Computed values

Task: estimate the PET-MAD-S 1.6 (machine-learned potential) result for TaZrTi2Si8 (No. 38).
Answer: cell volume 356.4 Å³, number of atoms in the cell 24 and volume per atom 14.85 Å³